At the r²SCAN level, Rh$_2$In$_3$ (space group #164) shows an occupation n_4d per Rh atom of 8.5, a band center ε_4d − E$_F$ of occupied Rh states of -2.20 eV, an occupation n_5s per In atom of 1.0, a band center ε_5s − E$_F$ of occupied In states of -6.16 eV, an occupation n_5p per In atom of 1.9 and a band center ε_5p − E$_F$ of occupied In states of -3.43 eV.